EAM (force field) run on AuAgPt₈ [P2/m] finished: volume of the conventional unit cell = 153.4 Å³, number of formula units Z = 1, volume per atom = 15.34 Å³